| Compound | Symmetry | Method | Result |
|---|---|---|---|
| RuFeCoGa | F4̄3m, no. 216 | DFT-PBEsol | cell volume (16 atoms) 194.9 Å³ |
| NbWNi₂B₂ | Pmc2₁, no. 26 | DFT-PBE | cell volume V (Z = 2) 128.9 Å³ |
| Cu4InGe | F-43m | DFT-r2SCAN | volume of the unit cell (Z = 4) 340.6 Å³ |
| OsReCl₆ | P3̄1m, no. 162 | DFT-r2SCAN | unit cell volume 201.4 Å³; number of atoms in the cell 8; volume per atom 25.17 Å³ |
| Ba2SiGeF12 | C2/m | DFT-PBEsol | unit-cell volume 430.4 Å³; number of formula units Z 2; volume per atom 13.45 Å³ |
| CaZnSe₂ | I4̄2d, no. 122 | HSEsol | unit cell volume (Z = 4) 401.4 Å³ |
| HfTiCu₄In₂ | P4/mmm, no. 123 | DFT-HSE06 | unit cell volume 125.5 Å³; number of formula units Z 1; volume per atom 15.68 Å³ |
| LaAu₂Ge₂ | I4/mmm, no. 139 | DFT-PBE | cell volume V (10 atoms) 214.3 Å³; volume per atom 21.43 Å³ |
| LuCuTe2 | P2/m | DFT-r2SCAN | volume of the unit cell 217.4 Å³; number of formula units Z 2 |
| Zr₁₅Ag₂Hg₂Sb | P4₂/m, no. 84 | r²SCAN+rVV10 | volume of the conventional unit cell (Z = 2) 854.4 Å³ |
| NiAuIn₂ | P2/m, no. 10 | MACE-MPA-0 (machine-learned potential) | conventional cell volume 244.7 Å³; number of atoms in the cell 12 |
| LaMn₄C₄ | P4₂/n, no. 86 | DFT-PBE | volume of the unit cell 183.4 Å³; number of atoms in the cell 18 |